Simulation summary

[r²SCAN+rVV10] MoSb2O4(TeO3)2 in C2/c, No. 15: cell volume = 901.8 Å³, number of atoms in the cell = 60, volume per atom = 15.03 Å³
[HSE06+D3] C4O2Te4 in P2_1/c, No. 14: cell volume (20 atoms) = 482.0 Å³, volume per atom = 24.10 Å³
[MACE-MPA-0+D3(BJ) (machine-learned potential)] Cs2TlVSe4 in I-42m: volume of the unit cell (Z = 2) = 544.9 Å³, volume per atom = 34.06 Å³
[r²SCAN+rVV10] β-Ga2Se3 in Cc: conventional cell volume = 492.2 Å³, number of atoms in the cell = 20, volume per atom = 24.61 Å³
[PBEsol] Na2CdSiSe4 in I-42m, No. 121: unit cell volume (Z = 2) = 442.9 Å³
[r2SCAN] CrAu7Bi in Pmmn: volume of the unit cell = 1014 Å³, number of atoms in the cell = 54
[r2SCAN] CuMnS2 in I-42d, No. 122: volume of the unit cell = 303.0 Å³, number of atoms in the cell = 16
[PET-OMat-S (machine-learned potential)] Mg4Sb2N in I4/mmm: unit cell volume (14 atoms) = 277.1 Å³
[PBEsol] YAlO3 in P21/m: unit cell volume = 133.2 Å³, number of formula units Z = 2, volume per atom = 13.32 Å³
[BEEF-vdW] Fe2GeO4 in Fd-3m: unit cell volume = 613.2 Å³, number of atoms in the cell = 56
[PBEsol] GeSi2O6 in C222, No. 21: cell volume V = 263.3 Å³, number of atoms in the cell = 18, volume per atom = 14.63 Å³
[r2SCAN] orthorhombic PtSi in Pnma: volume of the unit cell = 120.6 Å³, number of formula units Z = 4, volume per atom = 15.07 Å³
[r²SCAN+rVV10] BaZnAlI7 in P1, No. 1: cell volume = 858.6 Å³, number of atoms in the cell = 20
[r2SCAN] Mg2NiPt in Cmmm, No. 65: volume of the unit cell = 117.3 Å³, number of atoms in the cell = 8
[PBE] CuInHfS3 in Cmcm, No. 63: unit cell volume = 512.4 Å³, number of formula units Z = 4, volume per atom = 21.35 Å³
[PBEsol] HgZnSe2 in Pmc2_1, No. 26: volume of the conventional unit cell = 203.1 Å³, number of formula units Z = 2
[r²SCAN+rVV10] monoclinic indium(II) selenide in C2/m, No. 12: volume of the unit cell (Z = 4) = 213.1 Å³, volume per atom = 26.64 Å³
[PBEsol] ScTiNb2Si2 in Ima2, No. 46: volume of the unit cell (48 atoms) = 815.8 Å³, volume per atom = 17.00 Å³
[r2SCAN] DySI in P2_1/c, No. 14: volume of the conventional unit cell (12 atoms) = 340.3 Å³
[r²SCAN+rVV10] Nb2Pd2Be15 in R-3m, No. 166: conventional cell volume (hexagonal axes) = 556.3 Å³, number of formula units Z = 3
[PBE] sulvanite-type copper niobium sulfide: unit-cell volume (Z = 1) = 170.2 Å³
[PBEsol] Hf2TiN3 in C2/m, No. 12: cell volume = 257.9 Å³, number of atoms in the cell = 24
[r2SCAN] SrTh2ON2 in I4/mmm, No. 139: unit cell volume = 206.2 Å³, number of formula units Z = 2, volume per atom = 17.18 Å³
[PBE] lithium orthothiophosphate in I-42m, No. 121: unit cell volume = 319.9 Å³, number of formula units Z = 2, volume per atom = 19.99 Å³